First-principles data

compound & space group & functional & result \\
\hline
rhombohedral Ba$_6$Tc$_2$ON$_6$ & R-3 & r2SCAN & distance between the nearest technetium and nitrogen atoms 1.80 Å; distance between the nearest barium and oxygen atoms 2.72 Å \\
monoclinic NiIr$_3$Ge$_4$ & Pm & r2SCAN & reflectivity for light of wavelength 450 nm 45 %; reflectivity for light of wavelength 550 nm 46 %; reflectivity for light of wavelength 633 nm 46 %; reflectivity for light of wavelength 650 nm 47 % \\